Calculated properties

Within r²SCAN, Cu3 La2 in Cmcm, no. 63 is found to have a hull distance of 9 meV per atom, an energy of cohesion of 4.08 eV atom⁻¹, a density of states at the Fermi level of 0.72 per eV per atom, a bare electronic specific heat coefficient γ of 8.50 mJ/(mol K²) and a density of 6.93 g/cc.
Within r²SCAN, YSe2 in P4/nmm is found to have a hull distance of 43 meV per atom, an energy of cohesion of 4.85 eV atom⁻¹, a density of states at the Fermi level of 0.13 per eV per atom, a bare electronic specific heat coefficient γ of 0.90 mJ/(mol K²) and a density of 5.95 g/cc.
Within r²SCAN, Ca3Pd2In3 in P-62m is found to have a hull distance of 83 meV per atom, an energy of cohesion of 3.35 eV atom⁻¹, a density of states at the Fermi level of 0.48 per eV per atom, a bare electronic specific heat coefficient γ of 9.04 mJ/(mol K²) and a density of 5.76 g/cc.
Within r²SCAN, Cu4 Mg2 Ni1 Zn1 in P4/mmm, no. 123 is found to have a hull distance of 115 meV per atom, an energy of cohesion of 3.18 eV atom⁻¹, a density of states at the Fermi level of 0.36 per eV per atom, a bare electronic specific heat coefficient γ of 6.72 mJ/(mol K²) and a density of 6.81 g/cc.
Within r²SCAN, Ag2Au5Zn2In in P4/mbm is found to have a hull distance of 68 meV per atom, an energy of cohesion of 2.94 eV atom⁻¹, a density of states at the Fermi level of 0.28 per eV per atom, a bare electronic specific heat coefficient γ of 6.6 mJ/(mol K²), a density of 13.43 g/cc and a SOC-corrected formation energy of -0.120 eV atom⁻¹.
Cu2 Ga1 Ir1 Sc4 in R$\bar{3}$m, no. 166 was studied in r²SCAN, where its hull distance equals 0.0 meV per atom, its energy of cohesion equals 4.86 eV atom⁻¹, its density of states at the Fermi level equals 0.55 per eV per atom, its bare electronic specific heat coefficient γ equals 10.48 mJ/(mol K²), its density equals 6.82 g/cc and its SOC-corrected formation energy equals -0.628 eV atom⁻¹.
V3WFe2 in Cmmm was studied in r²SCAN, where its hull distance equals 61 meV per atom, its energy of cohesion equals 5.26 eV atom⁻¹, its density of states at the Fermi level equals 0.73 per eV per atom, its bare electronic specific heat coefficient γ equals 10.38 mJ/(mol K²), its density equals 9.35 g/cc and its SOC-corrected formation energy equals -0.036 eV atom⁻¹.
Al1 Ga1 Pd4 Zr2 in P$\bar{3}$m1, no. 164 was studied in r²SCAN, where its hull distance equals 32 meV per atom, its energy of cohesion equals 5.10 eV atom⁻¹, its density of states at the Fermi level equals 0.66 per eV per atom, its bare electronic specific heat coefficient γ equals 12.48 mJ/(mol K²) and its density equals 8.58 g/cc.